Computed values

Conduction electrons in Ba2 O1 Te1 (P4/nmm) was studied in r²SCAN+SOC, where its thermoelectric power (TEP) at 300 K with doping of 1e+18 per cubic centimetre equals -388 μV K⁻¹, its thermoelectric power (TEP) at 300 K with doping of 1e+19 per cubic centimetre equals -199 μV K⁻¹ and its thermoelectric power (TEP) at 300 K with doping of 1e+20 per cubic centimetre equals -62 μV K⁻¹.
Conduction electrons in As2 Ba4 S1 (I-42d) was studied in HSE06+SOC, where its thermoelectric power (TEP) at 300 K with doping of 1e+18 per cubic centimetre equals -474 μV K⁻¹, its thermoelectric power (TEP) at 300 K with doping of 1e+19 per cubic centimetre equals -281 μV K⁻¹, its thermoelectric power (TEP) at 300 K with doping of 1e+20 per cubic centimetre equals -121 μV K⁻¹ and its thermoelectric power (TEP) at 300 K with doping of 1e+21 per cubic centimetre equals -29 μV K⁻¹.
Within r²SCAN+SOC, conduction electrons in Ba1 La2 O4 (Fd-3m) is found to have a thermoelectric power (TEP) at 300 K with doping of 1e+18 per cubic centimetre of -411 μV K⁻¹, a thermoelectric power (TEP) at 300 K with doping of 1e+19 per cubic centimetre of -220 μV K⁻¹, a thermoelectric power (TEP) at 300 K with doping of 1e+20 per cubic centimetre of -74 μV K⁻¹ and a thermoelectric power (TEP) at 300 K with doping of 1e+21 per cubic centimetre of -44 μV K⁻¹.
Electrons in Hf3TiO8 (P-1) was studied in r²SCAN+SOC (remark: The electrons are so heavy that they may hop rather than move in bands, which the calculation assumes), where its thermoelectric power (TEP) at 300 K with doping of 1e+18 per cubic centimetre equals -767 μV K⁻¹, its thermoelectric power (TEP) at 300 K with doping of 1e+19 per cubic centimetre equals -568 μV K⁻¹, its thermoelectric power (TEP) at 300 K with doping of 1e+20 per cubic centimetre equals -370 μV K⁻¹ and its thermoelectric power (TEP) at 300 K with doping of 1e+21 per cubic centimetre equals -171 μV K⁻¹.
Conduction electrons in Nb2 Ni1 Ru1 Sn2 (I-42d) was studied in HSE06+SOC, where its thermoelectric power (TEP) at 300 K with doping of 1e+18 per cubic centimetre equals -491 μV K⁻¹, its thermoelectric power (TEP) at 300 K with doping of 1e+19 per cubic centimetre equals -296 μV K⁻¹, its thermoelectric power (TEP) at 300 K with doping of 1e+20 per cubic centimetre equals -126 μV K⁻¹ and its thermoelectric power (TEP) at 300 K with doping of 1e+21 per cubic centimetre equals -36 μV K⁻¹.
Within HSE06+SOC, hole carriers in Ag5 O4 P1 Se1 (P4/nmm) is found to have a thermoelectric power (TEP) at 300 K with doping of 1e+18 per cubic centimetre of 562 μV K⁻¹, a thermoelectric power (TEP) at 300 K with doping of 1e+19 per cubic centimetre of 365 μV K⁻¹, a thermoelectric power (TEP) at 300 K with doping of 1e+20 per cubic centimetre of 180 μV K⁻¹ and a thermoelectric power (TEP) at 300 K with doping of 1e+21 per cubic centimetre of 64 μV K⁻¹.
Within r²SCAN+SOC, conduction electrons in Al3 O6 Y1 (C2/c) is found to have a thermoelectric power (TEP) at 300 K with doping of 1e+18 per cubic centimetre of -408 μV K⁻¹, a thermoelectric power (TEP) at 300 K with doping of 1e+19 per cubic centimetre of -217 μV K⁻¹ and a thermoelectric power (TEP) at 300 K with doping of 1e+20 per cubic centimetre of -71 μV K⁻¹.
Within HSE06+SOC, electrons in Li2MgSiO4 (P21/c) is found to have a thermoelectric power (TEP) at 300 K with doping of 1e+18 per cubic centimetre of -406 μV K⁻¹, a thermoelectric power (TEP) at 300 K with doping of 1e+19 per cubic centimetre of -215 μV K⁻¹ and a thermoelectric power (TEP) at 300 K with doping of 1e+20 per cubic centimetre of -69 μV K⁻¹.